Calculations on Lu3ScNb4Si4 (I4mm) with DFT (PBEsol) yield a unit-cell volume (24 atoms) of 453.7 Å³ and a volume per atom of 18.90 Å³. With MACE-MPA-0 (machine-learned potential), we obtain for Au1 Lu1 Si1 (P63/mmc) a volume of the conventional unit cell of 116.1 Å³, a number of formula units Z of 2 and a volume per atom of 19.35 Å³. Calculations on Fe1 Ti6 Zn2 (P-62m) with r2SCAN meta-GGA yield a volume of the unit cell of 142.6 Å³, a number of atoms in the cell of 9 and a volume per atom of 15.84 Å³. With DFT (PBE), we obtain for Na4 O8 S1 Se1 (F222) a cell volume (Z = 4) of 780.2 Å³. Calculations on YCoC (P42/mmc) with BEEF-vdW (remark: doubtful) yield a unit cell volume of 91.18 Å³ and a number of atoms in the cell of 6. Calculations on As6 B1 Ga3 In6 P4 (C2) with DFT (PBEsol) (remark: doubtful: it relaxed to a cell whose proportions differ from the given one's by over 8%) yield a unit cell volume of 946.2 Å³, a number of formula units Z of 2 and a volume per atom of 23.65 Å³. With MACE-MPA-0 (machine-learned potential), we obtain for C2SiGe5 (Pm) (remark: doubtful: it relaxed to a cell whose proportions differ from the given one's by over 8%) a unit cell volume of 132.0 Å³, a number of formula units Z of 1 and a volume per atom of 16.50 Å³. With MACE-MPA-0 (machine-learned potential), we obtain for HfZrGe2O8 (I-4m2) a unit cell volume of 288.9 Å³ and a number of formula units Z of 2. With r2SCAN meta-GGA, we obtain for In1 Mg2 Na1 Se4 (Ama2) a unit cell volume of 900.5 Å³ and a number of atoms in the cell of 32. With WC, we obtain for Al2 Ru1 (I4/mmm) a conventional cell volume (Z = 2) of 82.74 Å³. With r2SCAN meta-GGA, we obtain for B2 Pu1 Re1 (Pnma) a cell volume V (16 atoms) of 203.4 Å³ and a volume per atom of 12.71 Å³. With r2SCAN meta-GGA, we obtain for C1 Hf4 N2 (C2/m) a unit cell volume of 189.8 Å³ and a number of atoms in the cell of 14. Calculations on Cd1 Mg1 Te2 (R3m) with DFT (PBEsol) yield a cell volume V (hexagonal axes) of 406.1 Å³ and a number of formula units Z of 3. With r2SCAN meta-GGA, we obtain for Ba2SbAs (P212121) a unit cell volume of 642.4 Å³ and a number of formula units Z of 4. Calculations on Y3Cl7 (P3m1) with r2SCAN+D4 yield a unit-cell volume (10 atoms) of 305.7 Å³. Calculations on Ge1 Si1 W1 (I4mm) with DFT (PBEsol) yield a unit cell volume (Z = 2) of 84.64 Å³.